Simulation summary

Q: What does MACE-MPA-0 (machine-learned potential) give for In2GaPAs2 [Imm2]?
A: The unit cell volume is 318.4 Å³ and the number of atoms in the cell is 12.